* ScAgSrTe$_3$ (Cmcm, no. 63): r2SCAN + spin-orbit coupling spin splitting of the valence band 0.00 meV, k-linear spin-splitting coefficient of the valence band 0.00 eV Å, SOC-induced conduction-band spin splitting 0.00 meV, spin-splitting coefficient α for conduction electrons 0.00 eV Å
* Cs2HfI5Cl (I4mm): r2SCAN + spin-orbit coupling spin splitting of the valence band 0.00 meV, k-linear spin-splitting coefficient of the valence band 0.09 eV Å, SOC-induced conduction-band spin splitting 0.00 meV
* LaZn3As3 (P63/mmc): r2SCAN + spin-orbit coupling spin splitting of the valence band 0.00 meV, k-linear spin-splitting coefficient of the valence band 0.00 eV Å, SOC-induced conduction-band spin splitting 0.00 meV, spin-splitting coefficient α for conduction electrons 0.00 eV Å
* As$_2$TeSe$_2$ (R3m, no. 160): r2SCAN + spin-orbit coupling spin splitting of the valence band 20 meV, SOC-induced conduction-band spin splitting 59 meV, spin-splitting coefficient α for conduction electrons 1.8 eV Å